Compound & Symmetry & Method & Result \\
\hline
Zr₂Ir₃In₂ & R3̄m & HSE06 & unit cell volume (hexagonal axes, 21 atoms) 397.1 Å³ \\
MgNi₂Ge₂ & I4/mmm & r²SCAN & unit cell volume 150.9 Å³; number of formula units Z 2; volume per atom 15.09 Å³ \\
HfTaTeSSe2 & Pm & r2SCAN+rVV10 & unit cell volume 576.3 Å³; number of formula units Z 4 \\
CaPt4In & F-43m & r²SCAN & unit cell volume 437.8 Å³; number of atoms in the cell 24; volume per atom 18.24 Å³ \\
Zr2TaVGe2 & Immm & SG4 & unit cell volume 207.4 Å³; number of atoms in the cell 12 \\
PbBiO₂Cl & Cmcm & r2SCAN+rVV10 & unit cell volume 385.2 Å³; number of atoms in the cell 20 \\
HfV3In2C2 & P3m1 & GGA-PBEsol & unit cell volume 112.4 Å³; number of formula units Z 1; volume per atom 14.05 Å³ \\
ZrTi3Se8 & R-3m & r2SCAN+rVV10 & unit cell volume (hexagonal axes) 851.4 Å³; number of atoms in the cell 36; volume per atom 23.65 Å³ \\
Cs₂SrI₂Cl₂ & I4/mmm & r2SCAN+rVV10 & unit cell volume 604.1 Å³; number of atoms in the cell 14 \\
WPdCo & Cmcm & GGA-PBEsol & unit cell volume (Z = 4) 157.9 Å³ \\
Na₃LuSi₂O₇ & P6₃/m & r²SCAN & unit cell volume (Z = 6) 1033 Å³ \\
TaNbCN & P-1 & GGA-PBEsol & unit cell volume 86.66 Å³; number of formula units Z 2 \\
NaCuAs & P6₃/mmc & GGA-PBE & unit cell volume 127.3 Å³; number of formula units Z 2 \\
Rb2Cd2SSe2 & C2/m & mBEEF & unit cell volume 452.0 Å³; number of atoms in the cell 14 \\
MgZn₂Se₃ & Imm2 & r²SCAN & unit cell volume 286.7 Å³; number of formula units Z 2; volume per atom 23.89 Å³ \\
SnPb₃Se₄ & Pm3̄m & GGA-PBEsol & unit cell volume (8 atoms) 223.5 Å³ \\
CsRbO & P2₁/m & r²SCAN & unit cell volume 172.0 Å³; number of atoms in the cell 6; volume per atom 28.67 Å³ \\
TiNi₅ & Cmmm & SOGGA & unit cell volume 130.4 Å³; number of atoms in the cell 12 \\
Sb4SSeTe4 & Pm & PET-OMat-S+D3(BJ) (machine-learned potential) & unit cell volume 294.4 Å³; number of atoms in the cell 10; volume per atom 29.44 Å³ \\
Zr₂NiSi₂ & C2/m & PET-OMat-S (machine-learned potential) & unit cell volume 322.5 Å³; number of formula units Z 4 \\
CaPbSn₄ & Immm & PET-OMat-S (machine-learned potential) & unit cell volume (12 atoms) 343.9 Å³ \\
BaPbHgO₂Cl₂ & Cm & r²SCAN & unit cell volume 330.6 Å³; number of formula units Z 2 \\
Na2HfI6 & R-3 & rVV10 & unit cell volume (hexagonal axes) 1011 Å³; number of atoms in the cell 27; volume per atom 37.43 Å³ \\
BaIrPb & P4/nmm & GGA-PBEsol & unit cell volume (6 atoms) 170.4 Å³ \\
Zn2GeTe4 & I-42m & GGA-PBEsol & unit cell volume (Z = 2) 415.4 Å³ \\
ZrRuPdGa & F-43m & GGA-PBEsol & unit cell volume 249.4 Å³; number of formula units Z 4; volume per atom 15.58 Å³ \\
Ba₃ScRhBi₄ & I2₁2₁2₁ & r²SCAN & unit cell volume 1321 Å³; number of atoms in the cell 36 \\
Pd2CuIn & I4/mmm & mBEEF & unit cell volume (8 atoms) 120.7 Å³ \\
MnGe₂Se₄ & P1̄ & r2SCAN+rVV10 & unit cell volume 350.3 Å³; number of formula units Z 2 \\
FeB₄ & Pnnm & SevenNet-l3i5 (machine-learned potential) & unit cell volume 70.87 Å³; number of atoms in the cell 10 \\
Na₂(OH)I & C2/m & GGA-PBE & unit cell volume (Z = 8) 1039 Å³ \\
Ti6CuRhPt4 & I4/mmm & r²SCAN & unit cell volume 358.9 Å³; number of formula units Z 2 \\